compound, symmetry, case, method, remark, result
K2AuAgO4, Amm2, "neutral Au vacancy, 32-atom cell", r2SCAN+D3(BJ), doubtful: it relaxed to a cell whose proportions differ from the given one's by over 8%, net spin moment of the cell 3 μB; largest spin moment on one atom 0.730 μB
Co2NiCuAl4, P4mm, "Rh substituting for Co (site 2 of 2), 1 in 8", GGA-PBEsol, doubtful, net spin moment of the cell 0.119 μB; largest spin moment on one atom 0.198 μB
La2Ti2SiO9, C2/m, "Ca_{La} (19-fold site), 1/4 substitution", PBEsol+SOC, -, "net spin moment of the cell 0.998 μB; largest spin moment on one atom 0.384 μB; largest orbital moment on one atom, in size 0.001 μB"
CsFeF4, P4/nmm, "Ba_{Cs} (site 2 of 2), 1/4 substitution", revPBE0, not the ground state, net spin moment of the cell 19 μB; largest spin moment on one atom 4.242 μB